DFT results

Crystal, Symmetry, Functional, Result
MnS2, Pnnm, DFT (PBE), unit cell volume (6 atoms) 85.14 Å³; volume per atom 14.19 Å³
In2YAlN4, I-42m, DFT (PBE), unit cell volume (Z = 2) 239.1 Å³
MgIn2Se4, P-42m, hybrid DFT (HSE06), unit cell volume 201.5 Å³; number of atoms in the cell 7
Se2I, C2/m, PBEsol+D3, unit cell volume 361.8 Å³; number of atoms in the cell 12
CaAl5, P6/mmm, DFT (r2SCAN), unit cell volume 118.1 Å³; number of atoms in the cell 6
C8H6N2O5W, P-1, r²SCAN+rVV10, unit cell volume 513.5 Å³; number of formula units Z 2
Cs2CdGeSe4, I-42m, r²SCAN+rVV10, unit cell volume 508.6 Å³; number of atoms in the cell 16
LuScAl19B42, Pm, DFT (r2SCAN), unit cell volume (63 atoms) 546.2 Å³
PbAs2Sb2O9, I4/mmm, MACE-MPA-0 (machine-learned potential), unit cell volume 422.4 Å³; number of atoms in the cell 28
Ca2PdAg, Fm-3m, DFT (PBE), unit cell volume 382.1 Å³; number of atoms in the cell 16
GeSi3, C2/m, DFT (PBEsol), unit cell volume 332.2 Å³; number of formula units Z 4; volume per atom 20.76 Å³
cubic SrF2, Fm-3m, DFT (r2SCAN), unit cell volume (12 atoms) 194.2 Å³
Li2ThSnSe4, P2/m, DFT (PBEsol), unit cell volume (Z = 1) 191.8 Å³; volume per atom 23.97 Å³
KCu3O2, P-3m1, DFT (r2SCAN), unit cell volume (Z = 1) 109.2 Å³; volume per atom 18.20 Å³
LiFeSnO4, Imma, r²SCAN+U, unit cell volume (Z = 4) 322.0 Å³
Fe3Ge, Pm-3m, DFT (PBE), unit cell volume (Z = 1) 48.12 Å³
DyMn2CoSi2, Cmmm, DFT (PBE), unit cell volume 174.6 Å³; number of formula units Z 2
TlF, P63/mmc, r²SCAN+rVV10, unit cell volume 100.1 Å³; number of atoms in the cell 4; volume per atom 25.03 Å³
Na2UO4, I4/mmm, DFT (PBEsol), unit cell volume (14 atoms) 218.2 Å³
Pb2ReO4F3, Cc, r²SCAN+rVV10, unit cell volume 596.0 Å³; number of atoms in the cell 40
LaRhAl4Si2, P4/mmm, PET-MAD-S 1.6 (machine-learned potential), unit cell volume 144.1 Å³; number of formula units Z 1; volume per atom 18.02 Å³
HfTeHBr, R3m, rev-vdW-DF2, unit cell volume (hexagonal axes) 247.8 Å³; number of formula units Z 3; volume per atom 20.65 Å³
ordered CuSe0.5S0.5, P-4m2, DFT (r2SCAN), unit cell volume 74.44 Å³; number of atoms in the cell 4
CoBrF, Pmn21, r²SCAN+rVV10, unit cell volume (Z = 2) 114.7 Å³
Ta3NbO10, Pmm2, SevenNet-0 (machine-learned potential), unit cell volume 179.4 Å³; number of formula units Z 1
PtZn3, I4/mmm, MACE-MPA-0 (machine-learned potential), unit cell volume 115.2 Å³; number of atoms in the cell 8
ZnBe26O27, F-43m, DFT (r2SCAN), unit cell volume (216 atoms) 1514 Å³
InAl2N3, P3m1, SOGGA11, unit cell volume (Z = 1) 72.22 Å³
Si10GeC, Cm, r²SCAN+SOC, unit cell volume 443.9 Å³; number of atoms in the cell 24
BiAlTe, Pnma, optB88-vdW, unit cell volume 393.2 Å³; number of formula units Z 4
Cr3Si-type Nb3Rh, -, r²SCAN+rVV10, unit cell volume (Z = 2) 135.4 Å³
LaZnSi, I41md, N12, unit cell volume (12 atoms) 255.6 Å³